First-principles data

hexagonal Hf<sub>2</sub>NS (P6<sub>3</sub>/mmc, No. 194) / r2SCAN meta-GGA / phonon-limited basal-plane resistivity at 300 K: 28.16 uOhm cm / e-ph resistivity at 300 K (I ∥ c): 65.76 uOhm cm / electron-phonon interaction constant lambda: 0.876 / conduction-electron mean free path at 300 K: 3.427 nm